Simulation summary

orthorhombic PbSi₅Ge₆ [C222, #21]
functional: r2SCAN
cell volume: 544.2 Å³
number of formula units Z: 2
volume per atom: 22.68 Å³

monoclinic Ca₂CoNi₂Rh [C2/m, #12]
functional: r2SCAN
cell volume: 191.4 Å³
number of atoms in the cell: 12

SrPd2InSn [P4/nmm]
functional: r2SCAN
cell volume (Z = 2): 233.4 Å³

orthorhombic Ti₂V₂Mo₆ZnGe₃C₈ [Aem2, #39]
functional: r2SCAN
cell volume: 1032 Å³
number of atoms in the cell: 88
volume per atom: 11.73 Å³

MgLiN [F-43m]
functional: PET-OMat-S (machine-learned potential)
cell volume (Z = 4): 125.5 Å³

orthorhombic AgPAsI [Pmm2, #25]
functional: PET-OMAD-S (machine-learned potential)
remark: doubtful: it relaxed to a cell whose proportions differ from the given one's by over 8%
cell volume: 92.57 Å³
number of formula units Z: 1

tetragonal NiPd₆TlH₂ [P4/mmm, #123]
functional: PBEsol
cell volume (10 atoms): 124.2 Å³
volume per atom: 12.42 Å³

tetragonal Ag₃Mg₂F₇ [I4/mmm, #139]
functional: r2SCAN
cell volume (24 atoms): 303.8 Å³
volume per atom: 12.66 Å³

NaO [P63/mmc]
functional: PBEsol
cell volume (8 atoms): 99.21 Å³
volume per atom: 12.40 Å³

orthorhombic Ti₂H₃Br₃ [Amm2, #38]
functional: rev-vdW-DF2
cell volume (16 atoms): 351.0 Å³

orthorhombic AgI [Cmcm, #63]
functional: PBEsol
cell volume: 211.8 Å³
number of atoms in the cell: 8
volume per atom: 26.47 Å³

tetragonal Rb₂HgGeSe₄ [I4̄2m, #121]
functional: r²SCAN+SOC
cell volume (Z = 2): 481.6 Å³
volume per atom: 30.10 Å³